DFT results

Calculations on La3Zn2Sn2 (Immm) with PBEsol yield a volume of the unit cell (14 atoms) of 383.7 Å³.
With r²SCAN+U, we obtain for CsMnPO3F3 (C222_1) a volume of the unit cell of 1143 Å³ and a number of formula units Z of 8.
Calculations on Pu4C2Cl5 (Immm) with r2SCAN yield a volume of the unit cell (Z = 2) of 494.6 Å³.
With PBEsol, we obtain for Hf3Mn2Fe (P4/mmm) a volume of the unit cell of 90.67 Å³ and a number of atoms in the cell of 6.
With PBEsol, we obtain for WRu3Co2 (P-6m2) a volume of the unit cell (6 atoms) of 77.22 Å³.
With PBEsol, we obtain for VCoSi (F-43m) a volume of the unit cell of 154.2 Å³ and a number of atoms in the cell of 12.
Calculations on CuGaO2 (I-42d) with mBEEF yield a volume of the unit cell (Z = 4) of 190.9 Å³.
With r2SCAN, we obtain for Ba2Sr2Sn15 (R-3m) a volume of the unit cell (hexagonal axes) of 1776 Å³ and a number of formula units Z of 3.